Calculated properties

| Crystal | Symmetry | Theory | N(EF) including spin-orbit coupling [per eV per atom] |
|---|---|---|---|
| Cu2Au3Zn4 | C2/m, No. 12 | r²SCAN | 0.28 |
| Cu6SnGe | Pmm2, No. 25 | r²SCAN | 0.25 |
| SrTiPt2Al | I-4m2 | r²SCAN | 0.88 |
| YBi3 | Pmm2, No. 25 | r²SCAN+rVV10 | 0.14 |